Calculated properties

When HfTiNbSn (P4mm, no. 99) is calculated with PET-MAD-S 1.6 (machine-learned potential), the bulk modulus is 117 GPa.

When Al5P4Sb (I-4) (-4.5% biaxial strain in the (001) plane, other dimensions held) is calculated with DFT-PBEsol, the calculated band gap is 0.92 eV.

When Tb2Pd2Sn (P4/mbm, no. 127) is calculated with DFT-r2SCAN, the formation energy is -0.99 eV per atom.

When SrPt2As2 (P21/c, no. 14) is calculated with DFT-r2SCAN, the bulk modulus is 104 GPa.

When cubic ZrO2(110) (distorted by relaxation) on top of cubic Al(110), which rearranged is calculated with r2SCAN+rVV10 (remark: it rests on a soft mode; an idealized interface; this method failed its lab check), the inverse interface capacitance with relaxed ions is 0.2 m²/F and the added equivalent oxide thickness with relaxed ions is 0.1 Å.

When L12 ZrIr3 (Pm-3m, no. 221) is calculated with DFT-r2SCAN, the bulk modulus is 290 GPa.

When a (001)-oriented MgNiO2 surface (P4/mmm, no. 123) (outermost layer NiO, subsurface MgO, from the bulk band edges) is calculated with DFT-HSE06, the surface ionization energy is 6.17 eV.

When Cs2BaHf2O6 (I4/mmm, no. 139) is calculated with DFT-r2SCAN, the net magnetic moment is 0.00 μB per atom.